At the r2SCAN+U shifted to the HSE06 gap level, SrUO3 [Pnma, no. 62] shows a computed offset of the absorption onset above the band gap of 0.46 eV, a direct absorption edge (α = 10 μm⁻¹) of 3.42 eV, a direct optical absorption coefficient α at λ = 589 nm of 0.00 per μm and an ideal solar cell efficiency η (thickness L = 0.5 μm, direct absorption) of 6.2 %. At the r2SCAN level, Ag6Au3In [P21/m] shows a root mean square Fermi velocity of 10.46 10⁵ m/s, an a-axis plasma energy ħω_p of 5.98 eV, a Drude plasma frequency for E ∥ b of 6.71 eV and a c-axis plasma frequency of 6.47 eV. At the r2SCAN level, a single niobium impurity atom in Pt2Si [I4/mmm, no. 139] (remark: it replaces Si; with a chemical potential of -1.88 eV for the replaced atom) shows a dissolution energy from the elemental solute of 0.07 eV. At the vdW-DF-cx level, AuCdAlTe3 [Cm, no. 8] shows a computed bandgap energy of 0.00 eV. At the r2SCAN level, RbGeIO6 [P312] shows an absolute value of the nuclear quadrupole coupling constant of germanium of 6.91 MHz, a highest ν_NQR(Ge) of 1.15 MHz, a main component Vzz of the EFG tensor at I of 2.62 ×10²¹ V/m², an EFG asymmetry parameter η at the I site of 0.00, an absolute value of the nuclear quadrupole coupling constant of iodine of 43.6 MHz and a highest ν_NQR(I) of 13.1 MHz. According to r2SCAN+U, Ca4FeO5 [C2/m] (remark: the magnetic order is undecided) has a maximum local magnetic moment of 3.55 μ_B, a magnetization of 0.36 T and an E(lowest non-FM order) − E(FM) of 0.0 meV per magnetic atom. At the r2SCAN level, La3Fe2Cu2Si4 [Immm] shows a ΘCW of -612 K. At the HSE06 level, a (011) slab of BaCuScSe3 [Cmcm, no. 63] (outermost layer Cu, subsurface 2 Se, from the bulk band edges) shows a surface ionization potential of 5.43 eV. Experiment gives Ga2O3 (C2/m) a thermal conductivity of 21 W/(m K) (β). At the PBEsol level, beta-Ga2O3 [C2/m] (temperature: 300) shows a κL along the c axis at 300 K from the phonon BTE with PBEsol of 15.57 W m-1 K-1. At the r2SCAN level, Y4Mg3 [I4/mmm, no. 139] shows a reflectivity at 450 nm of 62 %, a reflectivity at 550 nm of 59 %, a reflectivity at 633 nm of 54 % and a reflectivity at 650 nm of 54 %. At the r2SCAN level, Sc3TiSb4 [Cmmm, no. 65] shows an occupation n_5p per Sb atom of 4.0 and an occupied Sb 5p band centre relative to EF of -2.83 eV. According to HSE06, ZnNiOS [P63mc, no. 186] has a computed bandgap energy of 2.82 eV.